Crystal; Symmetry; Case; Method; Remark; Result; experiment
Pd8Sn2S; Immm; 119Sn Mössbauer resonance; r2SCAN meta-GGA; -; "Sn IS vs. CaSnO3 or SnO2 1.46 mm/s; electric quadrupole splitting at the tin nucleus 0.63 mm/s; electric field gradient Vzz at Sn -7.59 ×10²¹ V/m²; tin electric field gradient (EFG) asymmetry parameter 0.19"; -
Nb6FeBi2; P-62m; -1.5% biaxial strain in the (11-20) plane; MS-B86bl; -; DOS within ~0.2 eV of EF 0.725 states/eV per atom; -
jeppeite (K2Ti6O13); C2/m; -; r2SCAN meta-GGA; -; B0 128 GPa; -
MgFeIr; P4mm; double counting: fixed, bands: r2scan, kelvin: 600; r2SCAN+DMFT at 600 K with a fixed double counting; -; relative DMFT spectral weight of the magnetic ions at the poorer gap edge (taken as 0 for no gap or a gap set by a wide band) 0.00 %; -
Na2RuCl6; P2_1/c; -; HSE06 hybrid DFT; -; theoretical direct gap Eg^dir 1.92 eV; -
ZnAlPS; R3m; -; r2SCAN+rVV10; -; "lattice thermal conductivity along the a axis at 300 K from the Boltzmann transport equation with r2SCAN 24.05 W/(m K); r2SCAN lattice thermal conductivity κL in the b direction at 300 K from the phonon Boltzmann equation 24.05 W/(m K); r2SCAN BTE lattice thermal conductivity along c at 300 K 20.72 W/(m K); phonon MFP at 50% of cumulative κL at 300 K from the Boltzmann transport equation with r2SCAN 162.0 nm; isotopically pure average lattice thermal conductivity at 300 K (r2SCAN, BTE) 23.85 W/(m K); four-phonon scattering rate of heat-carrying phonons normalized to their total rate at 300 K (Boltzmann equation, r2SCAN functional) 8.5 %"; -
1T-TiSeS; P3m1; -; DFT-LDA; -; "DOS within ~0.2 eV of EF 0.292 states/eV per atom; Fermi-surface average of vF 3.877 10⁵ m/s"; -
C10H8CdCl2N2; Pban; -; r2SCAN+rVV10; -; "elastic constant C44 1.0 GPa; elastic constant C55 1.9 GPa; elastic constant C66 0.7 GPa"; -
Sc2RuZn2; I4/mmm; (110) surface, 6.8 Å film; BEEF-vdW; -; work function φ 4.21 eV; -
Sr2BiI; P4/mmm; -; WC; -; V/N 37.5 Å³ per atom; -
LaInO3/SrZr0.75Ti0.25O3 heterostructure, (001) orientation, at the in-plane lattice constant of LaInO3; -; -; a dielectric-dependent hybrid with spin–orbit coupling; -; "hole barrier from the first layer into the second layer 0.395 eV; theoretical bandgap of the first layer 4.78 eV; theoretical bandgap of the second layer 4.62 eV"; -
HfNi2P2; P-3m1; -; r2SCAN meta-GGA; -; "magnitude of e²qQ/h at the Ni site 13.0 MHz; max. NQR freq. (Ni) 6.51 MHz; electric field gradient Vzz at P 0.21 ×10²¹ V/m²; phosphorus electric field gradient (EFG) asymmetry parameter 0.00"; -
MgInVCl6; C2; -; r2SCAN+U+rVV10; -; theoretical direct gap Eg^dir 0.75 eV; -
Ga2At3; I4_1/amd; under biaxial strain of -0.75% in the (110) plane; DFT-LDA; doubtful; DOS within ~0.2 eV of EF 0.153 states/eV per atom; -
covellite CuS; -; -; r2SCAN meta-GGA; -; "smallest principal value of ħω_p 1.42 eV; ratio of the two largest principal plasma energies (smaller/larger) 1; solar absorption efficiency of a flat surface 60 %; Q_LSP (−ε′/ε″) at 555 nm 0.00; reflectivity R(λ = 555 nm) 19 %"; -
ScNi6Al6; Immm; -; r2SCAN meta-GGA; -; "number of electrons in occupied 3d states per Sc atom 2.0; normalized first moment of the occupied Sc 3d projected density of states about EF -2.31 eV; number of electrons in occupied 3d states per Ni atom 8.9; normalized first moment of the occupied Ni 3d projected density of states about EF -2.30 eV; number of electrons in occupied 3p states per Al atom 2.4; normalized first moment of the occupied Al 3p projected density of states about EF -3.91 eV"; -
V5Si3B; P63/mcm; -; r2SCAN meta-GGA; -; B0 218 GPa; -
TlTaS3; Pnma; interstitial S; r2SCAN with HSE06 band edges; further charges may be stable; "transition level ε(4+/3+) measured from the VBM 0.39 eV; transition level ε(4+/3+) measured down from the CBM 0.71 eV; transition level ε(3+/2+) measured from the VBM 0.41 eV; transition level ε(3+/2+) measured down from the CBM 0.68 eV; transition level ε(2+/0) measured from the VBM 0.76 eV; transition level ε(2+/0) measured down from the CBM 0.34 eV"; -
MgTa2Ir3Sb3; Cc; N on Sb's site, site 4a at 0.27 0.42 0.75; r2SCAN with HSE06 band edges; further charges may be stable; "transition level ε(0/-) measured from the VBM 0.12 eV; transition level ε(0/-) measured down from the CBM 1.41 eV"; -
SrLaAgTe2S; Cmcm; n-type carriers; r2SCAN with spin–orbit coupling; -; "thermoelectric power at 900 K and a carrier density of 1e+18 cm⁻³ -586 μV K⁻¹; thermoelectric power at 900 K and a carrier density of 1e+19 cm⁻³ -394 μV K⁻¹; thermoelectric power at 900 K and a carrier density of 1e+20 cm⁻³ -207 μV K⁻¹; thermoelectric power at 900 K and a carrier density of 1e+21 cm⁻³ -74 μV K⁻¹"; -
V5Ir4Pt; P4/mmm; -; r2SCAN meta-GGA; -; "ħω_p 5.29 eV; RMS Fermi velocity 3.89 ×10⁵ m/s; ρ·λ 7.60 ×10⁻¹⁶ Ω m²; plasma frequency along the direction where it is lowest 4.21 eV; Drude plasma energy (maximum over directions) 5.75 eV; product of bulk resistivity and mean free path (ρ0λ) along the optimal axis 6.20 ×10⁻¹⁶ Ω m²"; -
Zr2O2Te; P-3m1; -; r2SCAN meta-GGA; -; E_form -2.37 eV atom⁻¹; -
GeTeSe; Immm; n-type carriers; r2SCAN with spin–orbit coupling; The undoped crystal's own electrons and holes change the coefficient by 10 μV/K or more up to 10²¹ per cm³ at 300 K, up to 10²¹ at 600 K and up to 10²¹ at 900 K, and the second set's often at heavier doping and lower temperature too. Those values, of which some even have their sign reversed, hang on the overlap, and on giving electrons and holes the same relaxation time. r2SCAN can close a real gap; "thermoelectric power at 600 K and a carrier density of 1e+18 cm⁻³ 6 μV K⁻¹; thermoelectric power at 600 K and a carrier density of 1e+19 cm⁻³ 6 μV K⁻¹; thermoelectric power at 600 K and a carrier density of 1e+20 cm⁻³ 3 μV K⁻¹; thermoelectric power at 600 K and a carrier density of 1e+21 cm⁻³ -25 μV K⁻¹"; -
K3Au3Sb2; R-3m; -; r2SCAN+rVV10; -; "electron effective mass mn* (density of states) 0.43 mₑ; effective density of states in the conduction band at 300 K 7.1e+18 cm⁻³; energy difference between the first and second conduction bands 0.79 eV; hole effective mass mp* 0.53 mₑ; m*_DOS,h 2.0 mₑ; NV (300 K) 7.3e+19 cm⁻³"; -
Hf2Zn2C; R-3m; -; r2SCAN meta-GGA; -; "first-neighbor distance r(Hf–C) 2.25 Å; first-neighbor distance r(Zn–Zn) 2.65 Å"; -
Pb3CdS2Se2; R3m; -; PET-OMat-S (machine-learned potential); -; frequency of the lowest Γ-point optical mode (negative values denote imaginary frequencies) 34.32 1/cm; -
VRhIrZn; F-43m; -; r2SCAN meta-GGA; -; "optical dielectric constant (real part, 633 nm) 12; optical dielectric constant (imaginary part, 633 nm) 33"; -
Rb3RhH6; Fm-3m; at 3 gigapascals; HSE06+BSE; -; n at 589 nm including e–h interaction 2.023; -
SrTaNO2; Ima2; -1.5% biaxial strain in the (001) plane; evGW0@r2SCAN; -; theoretical band-gap energy 1.90 eV; unstrained SrTaNO2 (perovskite, I4/mcm): band gap 2.2 eV
Tm3AuO6; P-1; -; r2SCAN meta-GGA; 4f levels left out; "energy above the convex hull 0.0 meV/atom; crystallographic density Dx 10.31 g/cm3; ΔHf (incl. SOC) -3.094 eV atom⁻¹"; -
MoAlB MAB phase; -; -; r2SCAN meta-GGA; -; "first-neighbor distance r(B–B) 1.81 Å; first-neighbor distance r(Al–B) 2.30 Å; first-neighbor distance r(Mo–B) 2.35 Å"; -
Sn6Ge9Si; Cm; neutral Sn monovacancy (site 1 of 6), 32-atom simulation cell, with respect to the elemental phases; HSE06 hybrid DFT; doubtful: it includes the strain energy of another functional's geometry; ΔEf 1.60 eV; -